Computed values

PET-OMat-S (machine-learned potential) predicts that Hg4S3Se in Pm has a cell volume (8 atoms) of 223.5 Å³.

r²SCAN predicts that La$_{2}$Pd$_{2}$Cu$_{15}$ in R-3m, #166 has a cell volume (hexagonal axes, 57 atoms) of 816.2 Å³.

MS-B86bl gives Al$_{2}$NP in Pmn2$_{1}$, #31 a cell volume of 119.0 Å³ and a number of atoms in the cell of 8.

HSE06 predicts that SrAg2PbS4 in I-42m has a cell volume (Z = 2) of 380.8 Å³.

r²SCAN gives CaNiAl4Si2 in P-3m1 a cell volume (24 atoms) of 451.2 Å³.

rev-vdW-DF2 gives SrSnCO in P3m1 a cell volume (Z = 1) of 76.15 Å³ and a volume per atom of 19.04 Å³.

r²SCAN gives Ti$_{4}$Pd$_{5}$Sb$_{5}$ in I-4, #82 a cell volume of 584.1 Å³, a number of formula units Z of 2 and a volume per atom of 20.86 Å³.

r²SCAN predicts that YPTe in Pnma, #62 has a cell volume of 598.1 Å³ and a number of formula units Z of 8.

r²SCAN predicts that Mg$_{4}$Rh$_{3}$Au in Im-3m, #229 has a cell volume (Z = 2) of 243.0 Å³ and a volume per atom of 15.19 Å³.

r²SCAN predicts that W$_{3}$Nb$_{2}$ in I4/mmm, #139 has a cell volume (Z = 2) of 166.1 Å³.

PET-OMAD-S+D3(BJ) (machine-learned potential) predicts that α-MgCl2 in R-3m has a cell volume (hexagonal axes) of 188.8 Å³, a number of formula units Z of 3 and a volume per atom of 20.98 Å³.

PBE predicts that ScAsGa$_{4}$Al$_{2}$N$_{8}$ in I-4m2, #119 has a cell volume (Z = 2) of 394.9 Å³.

rVV10 predicts that AuPS$_{2}$ in Pm, #6 has a cell volume (Z = 1) of 91.00 Å³ and a volume per atom of 22.75 Å³.

r²SCAN predicts that In$_{2}$GaAl$_{2}$N$_{5}$ in R3m, #160 has a cell volume (hexagonal axes) of 378.4 Å³ and a number of atoms in the cell of 30.

PET-OMAD-S (machine-learned potential) predicts that PbCdSe$_{2}$ in P3m1, #156 has a cell volume (Z = 1) of 131.4 Å³.

PET-OMat-S (machine-learned potential) gives Hf$_{4}$ZrC$_{2}$N$_{3}$ in I4mm, #107 a cell volume of 242.7 Å³ and a number of formula units Z of 2.

PBE gives silicon dioxide (SiO$_{2}$) in I4$_{1}$/amd, #141 a cell volume (Z = 4) of 106.0 Å³.

r²SCAN gives Sr$_{2}$ZnPtO$_{6}$ in I4/m, #87 a cell volume of 247.8 Å³ and a number of atoms in the cell of 20.

PET-OMAD-S (machine-learned potential) predicts that MgNiSi in P4/nmm has a cell volume of 89.27 Å³ and a number of atoms in the cell of 6.

PET-MAD-S 1.6 (machine-learned potential) predicts that ScAlAs$_{2}$ in P-4m2, #115 has a cell volume of 102.6 Å³, a number of atoms in the cell of 4 and a volume per atom of 25.65 Å³.

BEEF-vdW predicts that Heusler Ni$_{2}$ZrSn has a cell volume of 254.7 Å³, a number of atoms in the cell of 16 and a volume per atom of 15.92 Å³.

HSE06+D3(BJ) gives SnPtS$_{3}$Se in Cm, #8 a cell volume (12 atoms) of 249.0 Å³ and a volume per atom of 20.75 Å³.

r2SCANh predicts that Hg2Ta2O7 in Fd-3m has a cell volume of 1142 Å³, a number of atoms in the cell of 88 and a volume per atom of 12.98 Å³.

PBEsol gives cubic BaTiO3 in Pm-3m a cell volume of 63.25 Å³, a number of atoms in the cell of 5 and a volume per atom of 12.65 Å³.